When OsRu3Ba11KH24O3F (No. 6) (gap: HSE06, wavelength: 193, period: 100, width: 30, height: 135) is calculated with r2SCAN with the gap of HSE06, with independent particles, the refractive index n of the film at 193 nm is 2.20 and the k_film(193 nm) is 1.20.